DFT results

[r2SCAN+rVV10] monoclinic BiAgO2 (P2_1/m): number of electrons in occupied 2p states per O atom = 5.0, centroid of the occupied O 2p PDOS (E_VBM = 0) = -3.04 eV
[r2SCAN] tetragonal AgBa4 (P4/nbm): number of electrons in occupied 5p states per Ba atom = 6.0, DOS-weighted average of E − E_F over occupied Ba 5p states = -14.79 eV, number of electrons in occupied 4d states per Ag atom = 9.9, DOS-weighted average of E − E_F over occupied Ag 4d states = -4.94 eV
[r2SCAN] hexagonal TiBaS3 (P6_3/mmc): number of electrons in occupied 5p states per Ba atom = 6.0, DOS-weighted average of E − E_F over occupied Ba 5p states = -12.85 eV, number of electrons in occupied 3d states per Ti atom = 2.6, number of electrons in occupied 3p states per S atom = 4.9, DOS-weighted average of E − E_F over occupied S 3p states = -2.50 eV
[r2SCAN] cubic InCu2Pr (Fm-3m): number of electrons in occupied 5d states per Pr atom = 2.7, DOS-weighted average of E − E_F over occupied Pr 5d states = -2.15 eV, number of electrons in occupied 3d states per Cu atom = 9.7, DOS-weighted average of E − E_F over occupied Cu 3d states = -2.76 eV, number of electrons in occupied 5s states per In atom = 1.2, DOS-weighted average of E − E_F over occupied In 5s states = -5.72 eV
[r2SCAN+rVV10] tetragonal CaBaF (P4/nmm): number of electrons in occupied 5p states per Ba atom = 6.0, DOS-weighted average of E − E_F over occupied Ba 5p states = -14.66 eV, number of electrons in occupied 2p states per F atom = 5.8, DOS-weighted average of E − E_F over occupied F 2p states = -8.31 eV
[r2SCAN] orthorhombic Ga3NiCo (Imma): number of electrons in occupied 4p states per Ga atom = 2.2, DOS-weighted average of E − E_F over occupied Ga 4p states = -4.19 eV
[r2SCAN+rVV10] orthorhombic InTl3F4 (Pmn2_1): number of electrons in occupied 5p states per In atom = 0.8, centroid of the occupied In 5p PDOS (E_VBM = 0) = -3.94 eV, number of electrons in occupied 2p states per F atom = 5.6, centroid of the occupied F 2p PDOS (E_VBM = 0) = -4.68 eV
[r2SCAN] BaNiAuSn2 (P4/nmm): number of electrons in occupied 5p states per Ba atom = 6.0, DOS-weighted average of E − E_F over occupied Ba 5p states = -13.30 eV, number of electrons in occupied 3d states per Ni atom = 9.0, DOS-weighted average of E − E_F over occupied Ni 3d states = -1.61 eV, number of electrons in occupied 5d states per Au atom = 9.7, DOS-weighted average of E − E_F over occupied Au 5d states = -4.59 eV
[r2SCAN] tetragonal SnYGe2 (P4/mmm): number of electrons in occupied 4s states per Ge atom = 1.6, DOS-weighted average of E − E_F over occupied Ge 4s states = -8.08 eV, number of electrons in occupied 4p states per Ge atom = 2.6, DOS-weighted average of E − E_F over occupied Ge 4p states = -3.11 eV
[r2SCAN] orthorhombic PtNi2Si (Fmmm): number of electrons in occupied 3d states per Ni atom = 8.9, DOS-weighted average of E − E_F over occupied Ni 3d states = -1.91 eV, number of electrons in occupied 5d states per Pt atom = 9.0, DOS-weighted average of E − E_F over occupied Pt 5d states = -4.49 eV, number of electrons in occupied 3p states per Si atom = 2.9, DOS-weighted average of E − E_F over occupied Si 3p states = -5.37 eV
[r2SCAN] orthorhombic PtAgPS2 (Cmc2_1): number of electrons in occupied 4d states per Ag atom = 9.8, centroid of the occupied Ag 4d PDOS (E_VBM = 0) = -3.87 eV, number of electrons in occupied 5d states per Pt atom = 8.5, centroid of the occupied Pt 5d PDOS (E_VBM = 0) = -4.83 eV, number of electrons in occupied 3p states per P atom = 3.2, centroid of the occupied P 3p PDOS (E_VBM = 0) = -5.21 eV
[r2SCAN] rhombohedral GaPd6Mg12 (R-3): number of electrons in occupied 4d states per Pd atom = 9.6, DOS-weighted average of E − E_F over occupied Pd 4d states = -3.14 eV, number of electrons in occupied 4s states per Ga atom = 1.5, DOS-weighted average of E − E_F over occupied Ga 4s states = -6.75 eV, number of electrons in occupied 4p states per Ga atom = 3.3, DOS-weighted average of E − E_F over occupied Ga 4p states = -2.99 eV
[r2SCAN+U] monoclinic Al2CuO4 (Cm): number of electrons in occupied 3d states per Cu atom = 9.2, centroid of the occupied Cu 3d PDOS (E_VBM = 0) = -3.85 eV, number of electrons in occupied 3p states per Al atom = 0.7, centroid of the occupied Al 3p PDOS (E_VBM = 0) = -5.05 eV, number of electrons in occupied 2p states per O atom = 5.2, centroid of the occupied O 2p PDOS (E_VBM = 0) = -3.97 eV
[r2SCAN] double perovskite TaLa2NaO6: number of electrons in occupied 5d states per La atom = 1.1, centroid of the occupied La 5d PDOS (E_VBM = 0) = -2.21 eV, number of electrons in occupied 4f states per La atom = 0.2, centroid of the occupied La 4f PDOS (E_VBM = 0) = -1.26 eV, number of electrons in occupied 5d states per Ta atom = 2.3, centroid of the occupied Ta 5d PDOS (E_VBM = 0) = -3.12 eV
[r2SCAN+U] hexagonal AuNiO2 (P6_3/mmc): number of electrons in occupied 3d states per Ni atom = 8.1, DOS-weighted average of E − E_F over occupied Ni 3d states = -3.30 eV, number of electrons in occupied 5d states per Au atom = 9.3, DOS-weighted average of E − E_F over occupied Au 5d states = -3.89 eV, number of electrons in occupied 2p states per O atom = 5.0, DOS-weighted average of E − E_F over occupied O 2p states = -4.13 eV
[r2SCAN+rVV10] tetragonal ordered BaI0.5Cl1.5 (P-4m2): number of electrons in occupied 5p states per Ba atom = 6.0, centroid of the occupied Ba 5p PDOS (E_VBM = 0) = -11.54 eV, number of electrons in occupied 5p states per I atom = 5.7, centroid of the occupied I 5p PDOS (E_VBM = 0) = -0.93 eV, number of electrons in occupied 3p states per Cl atom = 5.8, centroid of the occupied Cl 3p PDOS (E_VBM = 0) = -1.93 eV